DFT results

Formula; Space group; Theory; Result
Sn₆AuCo; R3̄; DFT-PBEsol; "cell volume V (hexagonal axes) 563.1 Å³; number of atoms in the cell 24; volume per atom 23.46 Å³"
Sn₃As₂Se₆; P3̄; r2SCAN-L; "cell volume V (11 atoms) 315.9 Å³; volume per atom 28.72 Å³"
RuPdGe2; P21; PET-OMat-S (machine-learned potential); cell volume V (Z = 2) 120.0 Å³
InTlK₂Cl₈; I4̄; DFT-r2SCAN; "cell volume V 731.6 Å³; number of atoms in the cell 24"